Calculated properties

Ag2HgSiS2Te2 in Aem2, No. 39 was studied in WC (remark: doubtful: it includes the strain energy of another functional's geometry), where its enthalpy of formation equals -0.17 eV per atom.
Ca2CrAl3 in P63/mmc, No. 194 was studied in r2SCAN, where its (ρλ)_max (worst transport axis) equals 218 ×10⁻¹⁶ Ω m².
Within r2SCAN+U, NaAgFeF6 in P42nm, No. 102 is found to have a formation energy relative to the convex hull of 29 meV atom⁻¹ and a density of 4.17 g/cm³.
Within r2SCAN, La3IrAu in Cmcm, No. 63 is found to have a La-5d N(EF) per eV per La atom of 0.98, a La-4f N(EF) per eV per La atom of 0.11, an Ir-5d N(EF) per eV per Ir atom of 0.15 and an Au-5d N(EF) per eV per Au atom of 0.061.
Cd7HgSeTe7 in Pmm2 was studied in SevenNet-0 (machine-learned potential), where its modulus of rigidity (Hill average) equals 10.08 GPa, its VRH-averaged elastic modulus E equals 27.61 GPa, its Voigt-Reuss-Hill Poisson ratio ν_VRH equals 0.369, its longitudinal sound velocity vl (polycrystalline) equals 2.921 km/s, its transverse elastic wave velocity in the polycrystal equals 1.331 km/s and its Debye temperature ΘD from the average sound velocity equals 135.6 K.
Within r2SCAN, CeGe2O6 in C2/c, No. 15 is found to have a principal EFG component Vzz at the Ce site of -10.3 ×10²¹ V/m², a η of the EFG at Ce of 0.52, a principal EFG component Vzz at the Ge site of 4.29 ×10²¹ V/m², a η of the EFG at Ge of 0.52, an absolute value of eQV_zz/h at the germanium nucleus of 20.3 MHz and a Ge NQR frequency ν_NQR (highest line) of 3.32 MHz.
Within r2SCAN+rVV10, amorphous Zr70Y21Hf9 oxide (remark: a learned potential made the glass) is found to have an average Born effective charge of Hf of 4.94 e, an average Born effective charge of O of -2.54 e, an average Born effective charge of Y of 3.97 e and an average Born effective charge of Zr of 5.07 e.
Within OFR2, Pt2Pd10AsP in I4/mmm is found to have a density of states within about 0.4 eV of the Fermi energy of 0.775 states/eV per atom.
Within r2SCAN+rVV10 with HSE06 band edges, P212121 GeF2(101) on P63mc GaN(10-10) is found to have a band offset VBM(GeF2) − VBM(GaN) of -0.625 eV and a band offset CBM(GeF2) − CBM(GaN) of 1.32 eV.
Er on Cd's site in Cu2CdSnTe2S2 in Fmm2 was studied in r2SCAN+rVV10 with HSE06 band edges (remark: 4f levels left out), where its donor level (1+/0) above Ev equals 0.55 eV and its donor ionization energy (1+/0) equals 0.01 eV.
Sr3Ga10GeO20 in C2/m, No. 12 was studied in r2SCAN shifted to the HSE06 gap, where its refractive index along the a axis at 589 nm equals 1.78, its nb(589 nm) equals 1.80 and its n(589 nm, E ⊥ ab) equals 1.81.
Within r2SCAN+U+rVV10, CeNiCl6 in P-31m, No. 162 is found to have a Cl 3p-band center vs. VBM (occupied states) of -1.45 eV.